{"compound": "Sr2YAu2", "space_group": "P4/mbm", "method": "r2SCAN meta-GGA", "mean Bader charge on strontium atoms [e]": 1.30, "mean Bader charge on yttrium atoms [e]": 0.87, "mean Bader charge on gold atoms [e]": -1.73}
{"compound": "tetragonal CaPd4Si2", "space_group": "P4_2/mnm", "method": "r2SCAN meta-GGA", "plasma energy ħω_p along a [eV]": 4.1, "plasma energy along the c axis [eV]": 5.3}
{"compound": "P-AuBr(001) with a cubic NaCl(100) overlayer", "method": "r2SCAN+rVV10", "work of interfacial separation [J/m²]": 0.163, "shortest nearest-neighbor distance across the interface [Å]": 3.39, "interfacial dipole shift [eV]": 0.181}
{"compound": "Bi0.25Sc0.75VO4", "space_group": "I4_1/amd", "system": "disordered solid solution", "method": "HSE06 hybrid DFT", "calculated Eg (with SOC) [eV]": 3.77}